DFT results

## orthorhombic TaNi₂Au (Fmmm)
EAM (force field) results
G_VRH: 27.11 GPa
Hill-averaged Young's modulus: 76.91 GPa
c11: 162.6 GPa
c12: 154.8 GPa
c13: 168.9 GPa
c33: 188.2 GPa

## hexagonal NaAlNH (P6₃mc)
PBEsol results
electron effective mass m*: 0.32 m_e

## Ta6Cd3Ag (Amm2)
LDA results
remark: doubtful: it includes the strain energy of another functional's geometry
formation energy from the elements: 0.15 eV atom⁻¹

## Ta2Co3P (P63/mmc)
r2SCAN results
magnitude of e²qQ/h at the Co site: 11.4 MHz
highest nuclear quadrupole resonance frequency of cobalt: 2.37 MHz
Vzz at the P nucleus: -2.36 ×10²¹ V/m²
η of the EFG at P: 0.00

## U2ReGe10 (P4/mmm)
r2SCAN results
formation energy from the elements: -0.05 eV atom⁻¹

## cubic BaRhSn (P2₁3)
r2SCAN results
bulk elastic modulus: 50 GPa

## Fm-3m MgO(100) on P63mc InN(11-20)
r2SCAN+rVV10 results
remark: this method missed its lab check
conduction band offset (MgO relative to InN): 5.20 eV
observed: the interface of MgO with InN: conduction band offset = 5.54 eV (in size, MgO(111) on InN, photoemission)

## Sr2AgIn3Sn4 (P-4m2)
r2SCAN results
dNN(In–Sn): 2.79 Å
dNN(Ag–Sn): 2.91 Å
dNN(Sr–Ag): 3.69 Å

## ε-Ag₃Sn (Pmmn)
isotropic Eliashberg theory in r2SCAN results
isotropic Eliashberg Tc: 0.0 K
observed: superconducting temperature = 1.36 K

## CoAuGe2 (R-3m)
r2SCAN + SOC results
m_orb(Co) for M ∥ c: 0.042 μ_B

## Pnma YF3(010) on Fm-3m SrS(100)
r2SCAN+rVV10 with HSE06 band edges results
valence band offset (YF₃ relative to SrS): -5.59 eV
conduction band offset (YF₃ relative to SrS): 1.30 eV

## tetragonal Fr₂PbI₂Cl₂ (I4/mmm)
r2SCAN+rVV10 shifted to the HSE06 gap results
no(589 nm): 1.98
index of refraction for c-polarized light (589 nm): 2.12